Simulation summary

Q: What does optB86b-vdW give for CeMoO₄Cl (Pc)?
A: The magnetic moment per formula unit is 0.8 μB.

Q: What does r2SCAN+rVV10 give for Rb2PtI6 (Fm-3m)?
A: The magnetic moment per formula unit is 0.00 μB.

Task: estimate the HISS result for Hf₂ZrCrN₄ (Pmmm) (remark: another spin order may be lower).
Answer: magnetic moment 3.07 μB per formula unit

Q: What does r2SCAN+rVV10 give for PrTh3As4 (Cmmm) (remark: 4f moments left out)?
A: The magnetic moment is 0.00 μB/formula unit.

Q: What does r²SCAN give for Ti₄AlC₃ (P6₃/mmc)?
A: The magnetic moment per formula unit is 0.00 μB.

Task: estimate the r²SCAN result for KLiTe (P4/nmm).
Answer: net magnetic moment 0.00 μB/formula unit

Q: What does r2SCAN+rVV10 give for Cs₃Mg₂ZnAs₃ (C2/m)?
A: The magnetic moment is 0.00 μB/formula unit.

Task: estimate the r²SCAN result for Y₃Fe₃Sn (Cmcm) (remark: another spin order may be lower).
Answer: total magnetic moment 5.78 μB/formula unit

Task: estimate the PBE+U result for CaTa₂V₂O₁₁ (R3̄m).
Answer: total magnetic moment per formula unit 0.00 μB

Task: estimate the r²SCAN result for Eu₄Be₃Si₃F₂ (R3m) (remark: the magnetic order is undecided).
Answer: magnetic moment 28.06 μB per formula unit

Task: estimate the r2SCAN+D4 result for Lu₂C (R3̄m) (remark: the magnetic order is undecided).
Answer: total magnetic moment per formula unit 0.2 μB

Task: estimate the r²SCAN result for RaO (Fm-3m).
Answer: magnetic moment per formula unit 0.00 μB

Q: What does r2SCAN+rVV10 give for Pb2SnGeTe4 (R-3m)?
A: The magnetic moment per formula unit is 0.00 μB.

Task: estimate the r²SCAN result for Cs₃NaRu₂O₈ (P3̄m1).
Answer: total spin moment per formula unit 0.00 μB

Q: What does r2SCAN+U give for Rb₂AlCrF₆ (Fm3̄m)?
A: The total magnetic moment per formula unit is 5.0 μB.

Q: What does r²SCAN give for LuTaO4 (I41/a)?
A: The magnetic moment is 0.00 μB/formula unit.